First-principles data

triclinic ordered BaSe₁.₅S₀.₅ in P1 (300 K) was studied in r2SCAN+rVV10, where its κL equals 1.7 W/(m·K), its isotopically pure lattice thermal conductivity equals 1.7 W/(m·K), its lattice thermal conductivity at a grain size of 100 nm equals 1.3 W/(m·K), its thermal diffusivity due to phonons equals 1.4 mm²/s, its isochoric heat capacity per unit volume equals 1.24 MJ/(m³ K) and its anharmonic linewidth/frequency (heat-capacity-weighted, %) equals 2.9. Within r2SCAN+rVV10, trigonal CsTl₂Bi₂Cl₉ in P3̄m1 is found to have a hull distance of 44 meV atom⁻¹, a cohesive energy (E_coh) of 3.00 eV per atom, a density of 4.80 g/cc and an energy of formation including the spin-orbit interaction of -1.316 eV per atom. hexagonal Zr₂N₂Po in P6₃/mmc was studied in HSE06, where its enthalpy of formation equals -1.44 eV per atom. CsBiZnTe3 in Cmcm was studied in r2SCAN+rVV10, where its average phonon frequency of the Cs atoms equals 53 1/cm, its average phonon frequency of the Bi atoms equals 70 1/cm, its average phonon frequency of the Zn atoms equals 124 1/cm and its average phonon frequency of the Te atoms equals 92 1/cm. Hole transport in triclinic CuZn₃InS₅ in P1 was studied in r2SCAN with spin–orbit coupling (remark: The undoped crystal's own electrons and holes change the coefficient by 10 μV/K or more up to 10¹⁸ per cm³ at 900 K, and the second set's often at heavier doping and lower temperature too. Those values hang on the gap, and on giving electrons and holes the same relaxation time. r2SCAN usually makes a gap too narrow. HSE06 gives these bands a gap of 2.18 eV), where its 600 K Seebeck coefficient when doped to 1e+18 carriers per cubic centimeter equals 698 uV/K, its 600 K Seebeck coefficient when doped to 1e+19 carriers per cubic centimeter equals 500 uV/K, its 600 K Seebeck coefficient when doped to 1e+20 carriers per cubic centimeter equals 306 uV/K and its 600 K Seebeck coefficient when doped to 1e+21 carriers per cubic centimeter equals 132 uV/K. Within r²SCAN, tetragonal Y₂NbIr₄Si₃ in P4̄m2 is found to have a density of states at the Fermi level with spin-orbit coupling of 0.52 per eV per atom and an atomisation energy per atom including spin-orbit effects of 6.46 eV per atom. Cl on F's site in AuOF in R-3 was studied in HSE06, where its (0/+) CTL above the VBM equals 0.09 eV and its (0/+) CTL below the CBM equals 3.13 eV. Within GGA-PBEsol, tetragonal KBO₂ in I4̄2d is found to have an enthalpy of formation of -2.15 eV per atom. Experiment gives KBO2 (phase not stated) a formation enthalpy of -995 kJ/mol, or -2.578 eV/atom (single crystal, 298.15 K, extrapolated from K2O-B2O3 mixtures of lower K2O content, solution calorimetry). Within r²SCAN, NaS2 in I-42d is found to have a one-dimensional rms displacement of Na atoms at 298 K of 0.184 Å and a one-dimensional rms displacement of S atoms at 298 K of 0.154 Å. Within GGA-PBEsol, rhombohedral ordered Hg₀.₈Zn₀.₂S in R3m is found to have a volume of 24.1 Å^3/atom. tetragonal Sc₄HfIr₅ in P4/mmm was studied in r²SCAN, where its EFG asymmetry (Hf) equals 0.00. Within r²SCAN, schaurteite (Ca₃Ge(SO₄)₂(OH)₆·3H₂O) is found to have a Fröhlich polaron constant α of conduction electrons of 2.71, an e⁻ polaron binding energy of 173 meV, a polaron mass for electrons of 0.94 m_0, a Frohlich coupling strength for holes of 7.19 and an average energy of the polar longitudinal-optic modes of 62 meV. Within r²SCAN, monoclinic BaLa₂WO₇ in P2₁/c is found to have a Fröhlich polaron constant α of conduction electrons of 5.41, an e⁻ polaron binding energy of 357 meV and an average energy of the polar longitudinal-optic modes of 61 meV. tetragonal Sc₃TiGa₁₂ in P4/mmm was studied in r²SCAN, where its Bader partial charge averaged over Sc sites equals 1.39 e, its Bader partial charge averaged over Ti sites equals 1.19 e and its Bader partial charge averaged over Ga sites equals -0.45 e. Within r²SCAN, rhombohedral Y₃Mg₂CrS₈ in R3̄m is found to have a calculated energy gap of 1.65 eV. monoclinic Pb₂ReO₅ in P2/c was studied in HSE06, where its maximum absolute local magnetic moment on Re (atomic-sphere integration) equals 0.38 μB. glassy SnO₂-GeO₂-In₂O₃ (molar ratio 50:33.7:16.3) was studied in r2SCAN+rVV10 (remark: a learned potential made the glass), where its specific heat capacity in the harmonic approximation at 100 K equals 0.167 J g⁻¹ K⁻¹, its specific heat capacity in the harmonic approximation at 150 K equals 0.248 J g⁻¹ K⁻¹, its specific heat capacity in the harmonic approximation at 200 K equals 0.312 J g⁻¹ K⁻¹, its specific heat capacity in the harmonic approximation at 250 K equals 0.360 J g⁻¹ K⁻¹, its specific heat capacity in the harmonic approximation at 300 K equals 0.396 J g⁻¹ K⁻¹ and its specific heat capacity in the harmonic approximation at 400 K equals 0.444 J g⁻¹ K⁻¹. Electrons in the conduction band of monoclinic MgZn₂Te₃ in Cc was studied in r2SCAN with spin–orbit coupling, where its 600 K Seebeck coefficient when doped to 1e+18 carriers per cubic centimeter equals -350 uV/K, its 600 K Seebeck coefficient when doped to 1e+19 carriers per cubic centimeter equals -173 uV/K and its 600 K Seebeck coefficient when doped to 1e+20 carriers per cubic centimeter equals -114 uV/K. Electrons in the conduction band of NaCl-type LuBi was studied in HSE06 with spin–orbit coupling, where its 900 K Seebeck coefficient when doped to 1e+18 carriers per cubic centimeter equals -19 uV/K, its 900 K Seebeck coefficient when doped to 1e+19 carriers per cubic centimeter equals -19 uV/K, its 900 K Seebeck coefficient when doped to 1e+20 carriers per cubic centimeter equals -20 uV/K and its 900 K Seebeck coefficient when doped to 1e+21 carriers per cubic centimeter equals -23 uV/K. Within r²SCAN, the 99Ru Mössbauer spectrum of Sc4Ru3Ga in R-3m is found to have an average isomer shift relative to Ru metal of -0.08 mm/s. CoPtCu10 in C2/m (at 3 GPa) was studied in GGA-PBEsol, where its volume equals 11.4 Å^3/atom. Holes in La3RuI3 in P21/m was studied in r2SCAN with spin–orbit coupling (remark: The undoped crystal's own electrons and holes change the coefficient by 10 μV/K or more up to 10²⁰ per cm³ at 300 K, up to 10²⁰ at 600 K and up to 10²¹ at 900 K, and the second set's often at heavier doping and lower temperature too. Those values hang on the overlap, and on giving electrons and holes the same relaxation time. r2SCAN can close a real gap. HSE06 gives these bands a gap of 0.14 eV), where its peak τ-scaled power factor σS²/τ at 300 K equals 16 ×10¹⁰ W/(m K² s), its peak τ-scaled power factor σS²/τ at 600 K equals 16 ×10¹⁰ W/(m K² s) and its peak τ-scaled power factor σS²/τ at 900 K equals 13 ×10¹⁰ W/(m K² s). Within r2SCAN+rVV10, orthorhombic ordered K₀.₅Li₀.₅AgCl₂ in I222 is found to have an enthalpy of formation of -1.42 eV per atom. Within r2SCAN+rVV10, tetragonal Cd₃BeTe₄(102) surface in I4̄2m is found to have a surface ionization potential (IP) of 5.54 eV.